Computed values

Ag$_{2}$TiS$_{3}$ (silver titanium sulfide) (Cmc2$_{1}$, no. 36) by DFT (PBEsol) => unit cell volume (Z = 4) 499.3 Å³
MoN$_{2}$F$_{4}$ (P-1, no. 2) by rVV10 => unit cell volume 112.6 Å³, number of atoms in the cell 7
MgHgSe$_{2}$ (magnesium mercury selenide) (C2/m, no. 12) by DFT (PBEsol) => unit cell volume 349.3 Å³, number of formula units Z 4
yttrium tetraboride (P4/mbm, no. 127) by DFT (PBEsol) => unit cell volume 199.0 Å³, number of formula units Z 4
CrHfF6 (I4/mmm) by DFT-LDA => unit cell volume 261.0 Å³, number of atoms in the cell 16, volume per atom 16.31 Å³
YAuAgIn (F-43m) by r²SCAN-L => unit cell volume 339.7 Å³, number of atoms in the cell 16
Si$_{2}$GeSSe$_{5}$ (P3m1, no. 156) by DFT-LDA => unit cell volume 184.7 Å³, number of atoms in the cell 9
PbSi$_{2}$C$_{2}$Sn (Imm2, no. 44) by DFT (PBEsol) => unit cell volume 215.5 Å³, number of formula units Z 2
Ba$_{3}$Mg$_{3}$In$_{2}$Ge (barium magnesium indium germanide) (P-62m, no. 189) by r2SCAN meta-GGA => unit cell volume (9 atoms) 296.6 Å³, volume per atom 32.96 Å³
Rh-Ni-Cu-Al compound Rh$_{2}$NiCuAl$_{4}$ (Amm2, no. 38) by HSE06 hybrid DFT => unit cell volume 205.4 Å³, number of formula units Z 2
Ti2In3 (Fdd2) by DFT (PBEsol) => unit cell volume (40 atoms) 775.4 Å³, volume per atom 19.38 Å³
Pr-Ga compound PrGa$_{6}$ (P4/nbm, no. 125) by r2SCAN meta-GGA => unit cell volume (Z = 2) 278.2 Å³
Ca$_{2}$OPo (P4/nmm, no. 129) by DFT (PBEsol) => unit cell volume 186.1 Å³, number of formula units Z 2
PbTe2 (Pnnm) by SevenNet-0 (machine-learned potential) => unit cell volume 234.1 Å³, number of atoms in the cell 6
Hf2MnSi2 (P4/mbm) by r2SCAN meta-GGA => unit cell volume (10 atoms) 163.4 Å³
Al$_{4}$NAs$_{2}$Sb (Pmm2, no. 25) by r2SCAN meta-GGA => unit cell volume (8 atoms) 161.4 Å³, volume per atom 20.17 Å³